DFT (r2SCAN) run on Ba₅MgIn₄ [P4/mmm] finished: spectral extent of optical hyperbolicity = 0.00 eV, interband ε_2 averaged over 800–2500 nm = 27
DFT (r2SCAN) run on Sc₄CuAu₃ [R3̄m] finished: spectral extent of optical hyperbolicity = 0.00 eV, interband ε_2 averaged over 800–2500 nm = 22
DFT (r2SCAN) run on Ta₆NbPd [Cmmm] finished: spectral extent of optical hyperbolicity = 0.00 eV, interband ε_2 averaged over 800–2500 nm = 71
r²SCAN+rVV10 run on Ca3Te2 [R-3m] finished: spectral extent of optical hyperbolicity = 0.84 eV, interband ε_2 averaged over 800–2500 nm = 3.5